r2SCAN gives NaGeO(AsO4) (C2/c, monoclinic) an energy of formation of -1.7 eV per atom.
r2SCAN gives La2IrPtZn4 (Amm2, orthorhombic) an energy of formation of -0.7 eV per atom.
r²SCAN+rVV10 predicts that Ba6Bi2SbAt3 (C2/m) has an energy of formation of -1.5 eV per atom.
HSE06 predicts that MgSi12C12 (P3m1, trigonal) has an energy of formation of -0.2 eV per atom.
r2SCAN gives VRh3 (P63/mmc) an energy of formation of -0.4 eV per atom.
HSE06 predicts that Mg2Sc6C (Fm-3m, cubic) has an energy of formation of -0.3 eV per atom.
r2SCAN gives CaNa2I4 (C2/m) an energy of formation of -1.7 eV per atom.
r²SCAN+rVV10 predicts that AgPbZnCl5 (C2/c, monoclinic) has an energy of formation of -1.2 eV per atom.
r2SCAN predicts that CrRuAs (P-62m) has an energy of formation of -0.3 eV per atom.
HSE06 gives IrCuB (Fdd2, orthorhombic) (remark: doubtful: it includes the strain energy of another functional's geometry) an energy of formation of -0.3 eV per atom.
r²SCAN+rVV10 predicts that CoGaTaS5 (P3m1, trigonal) has an energy of formation of -0.7 eV per atom.
r2SCAN gives orthorhombic Ti6Sn5 an energy of formation of -0.4 eV per atom.
r2SCAN predicts that SrTiTaIr2 (I-4m2, tetragonal) has an energy of formation of -0.6 eV per atom.
r²SCAN+D3(BJ) gives Ga2SSe2 (R3m, rhombohedral) an energy of formation of -0.6 eV per atom.
r2SCAN predicts that Ca2Ag2Au (C2/m) has an energy of formation of -0.5 eV per atom.
HSE06 predicts that monoclinic Na3AlF6 has an energy of formation of -3.3 eV per atom. As measured, it has a formation enthalpy of -3297 kJ/mol (cryolite, monoclinic, 298 K).
LAK predicts that L12 LaPd3 (Pm-3m, cubic) has an energy of formation of -0.8 eV per atom.
r²SCAN+U gives CaV4O9 (P4/n) an energy of formation of -2.7 eV per atom.
r²SCAN+rVV10 predicts that Ti2V3P5 (Cmcm, orthorhombic) has an energy of formation of -1.1 eV per atom.
r2SCAN predicts that Ba3Nb2VO9 (P6_3mc, hexagonal) has an energy of formation of -3.1 eV per atom.
r²SCAN+rVV10 gives FeGa3O6 (P-6m2, hexagonal) an energy of formation of -1.9 eV per atom.
r2SCAN gives Sc3Ir2Cd3 (P-62m, hexagonal) an energy of formation of -0.6 eV per atom.
BEEF-vdW gives Laves phase CsBi2 (Fd-3m, cubic) an energy of formation of -0.3 eV per atom.
r²SCAN+U predicts that Cs4Ag3NpBr12 (Im-3m, cubic) has an energy of formation of -1.4 eV per atom.